* orthorhombic Sc2SbS (Pmmn, no. 59): PET-OMAD-S (machine-learned potential) cell volume (8 atoms) 168.6 Å³
* cubic Ca3FeO (Pm-3m, no. 221): DFT-PBEsol cell volume (5 atoms) 105.6 Å³, volume per atom 21.12 Å³
* cubic InRhPdZn (F-43m, no. 216): WC cell volume 244.2 Å³, number of atoms in the cell 16
* rhombohedral CdIn4As4Se (R3m, no. 160): r2SCAN+rVV10 cell volume (hexagonal axes, Z = 3) 846.0 Å³, volume per atom 28.20 Å³
* trigonal ZrHf2C3 (P-3m1, no. 164): SevenNet-0 (machine-learned potential) cell volume 76.64 Å³, number of atoms in the cell 6, volume per atom 12.77 Å³
* trigonal Ti2WC2Si (P3m1, no. 156): vdW-DF2 cell volume 152.8 Å³, number of formula units Z 2, volume per atom 12.73 Å³
* orthorhombic CH4N2Se (Pmc21, no. 26): rVV10 cell volume 372.9 Å³, number of atoms in the cell 32
* NaErMo2O8 (I-4): r2SCANh cell volume (24 atoms) 294.5 Å³, volume per atom 12.27 Å³
* tetragonal FeAs2 (I4/mcm, no. 140): DFT-r2SCAN cell volume (12 atoms) 190.8 Å³
* trigonal RbLiPtF6 (P312, no. 149): DFT-HSE06 cell volume 152.0 Å³, number of atoms in the cell 9, volume per atom 16.89 Å³
* SnSi4Ge5 (I-4m2): DFT-r2SCAN cell volume (20 atoms) 452.9 Å³
* TaAu6Ag (C2/m): DFT-PBEsol cell volume (Z = 2) 270.2 Å³
* tetragonal BaLuTa2N5 (P4/mmm, no. 123): DFT-r2SCAN cell volume 123.8 Å³, number of formula units Z 1
* orthorhombic TaW3Si3Ge (Pmm2, no. 25): PET-OMAD-S (machine-learned potential) cell volume 119.6 Å³, number of formula units Z 1
* Ti6AlSnC2 (Fm-3m): DFT-PBEsol cell volume 579.3 Å³, number of atoms in the cell 40
* half-Heusler HfIrAs: SCAN cell volume 220.0 Å³, number of atoms in the cell 12
* trigonal SrPbCu2As2 (P-3m1, no. 164): DFT-PBEsol cell volume (6 atoms) 127.2 Å³
* TaPtTe4 (P2/m): PBE+D3(BJ) cell volume 156.0 Å³, number of formula units Z 1
* Sb2O5 (C2/c): DFT-PBE cell volume 338.8 Å³, number of formula units Z 4
* monoclinic La2NSeF (C2/m, no. 12): DFT-r2SCAN cell volume (20 atoms) 442.4 Å³, volume per atom 22.12 Å³
* monoclinic ScVO4 (P2/c, no. 13): r2SCAN+rVV10 cell volume (12 atoms) 121.1 Å³, volume per atom 10.09 Å³
* struvite-type RbMgAsO4·6H2O: HSE06+D3 cell volume 484.0 Å³, number of atoms in the cell 50
* HgNO2 (P21/c): r2SCAN+D4 cell volume (16 atoms) 266.2 Å³
* Li3N (R3m): DFT-r2SCAN cell volume (hexagonal axes, 60 atoms) 508.8 Å³